Simulation summary

We ran SCAN on tetragonal Pt₂Pd₈MgInGe₂ (I4/mmm) (remark: doubtful: it includes the strain energy of another functional's geometry) and found that its ΔHf is -0.54 eV/atom. We ran r2SCAN+rVV10 on hexagonal Gd₅Sb₃ (P6₃/mcm) and found that its cell volume per atom is 28.3 Å^3/atom. When orthorhombic potassium aurate (010) grown on orthorhombic zinc orthostannate (001) [spinel (100)] is calculated with r2SCAN+rVV10, the W_sep is 1.06 J/m², the shortest nearest-neighbor distance across the interface is 2.25 angstrom and the interface dipole potential is -3.86 eV. We ran r2SCAN on orthorhombic MgPd₆Au₅ (Immm) and found that its average QTAIM atomic volume of Mg is 5.5 Å^3, its average QTAIM atomic volume of Pd is 16.3 Å^3 and its average QTAIM atomic volume of Au is 18.0 Å^3. We ran HSE06 on orthorhombic AgInTiS₃ (Cmcm) (remark: doubtful: it includes the strain energy of another functional's geometry) and found that its ΔHf is -0.87 eV/atom. We ran r2SCAN+SOC on orthorhombic TiAuAl (Cmcm) and found that its cell volume per atom is 16.1 Å^3/atom. We ran r2SCAN shifted to the HSE06 gap on orthorhombic CaZnNp₂O₈ (Cmmm) and found that its long-wavelength index of refraction is 2.14, its high-frequency dielectric constant is 4.57, its refractive index at 589 nm is 2.21, its zero-frequency electronic birefringence Δn(0) is 0.322, its 589 nm birefringence is 0.368 and its Abbe value is 23. When tetragonal LaPd₆Au (P4/mmm) is calculated with r2SCAN, the mean imaginary part of the interband dielectric function from 800 to 2500 nm is 27. When Ba3ThSe7 (Imm2) (on the r2SCAN+rVV10 structure) is calculated with G0W0 from r2SCAN, plus r2SCAN's shift by spin-orbit coupling, the calculated min. direct gap is 2.27 eV. We ran PET-OMAD-S (machine-learned potential) on tetragonal YSc₄ (I4/mmm) and found that its elastic tensor component C44 is 31.11 GPa, its Voigt-Reuss-Hill Poisson ratio ν_VRH is 0.273, its speed of sound (longitudinal, polycrystalline) is 4.741 km/s, its vt (polycrystal) is 2.647 km/s and its Debye temperature from elastic wave velocities is 300.4 K. We ran r2SCAN on tetragonal HfZrNi₂Cu₂Al₂ (P-4m2) and found that its (ρλ)_max (worst transport axis) is 16.9 ×10⁻¹⁶ Ω m². We ran phonons at Γ and the response to a field (r2SCAN) on Mg2HgZnSb4 (Pc) (temperature: 600, bands: hse06, carriers: electrons, doping: 19) and found that its total (electronic + ionic) dielectric constant passed to AMSET is 26.8 and its effective polar phonon energy is 13 meV. We ran r2SCAN+rVV10 on Co2MnTe3 (P21/m) and found that its shortest Co–Te distance is 2.52 angstrom and its shortest Mn–Te distance is 2.68 angstrom. We ran mBEEF on orthorhombic RuFeO₃ (Amm2) (remark: not the ground state) and found that its calculated band gap is 0.00 eV. When AgTaO3 (R-3) is calculated with r2SCAN, the effective mass of electrons is 0.88 mₑ. We ran r2SCAN on monoclinic Rb₂PbIn₂O₆ (C2/m) and found that its 5s orbital population per In atom (occupied states) is 0.6, its normalized first moment of the occupied In 5s projected density of states about the VBM is -3.95 eV, its 5p orbital population per In atom (occupied states) is 0.7, its normalized first moment of the occupied In 5p projected density of states about the VBM is -2.27 eV, its 2p orbital population per O atom (occupied states) is 5.0 and its normalized first moment of the occupied O 2p projected density of states about the VBM is -1.38 eV.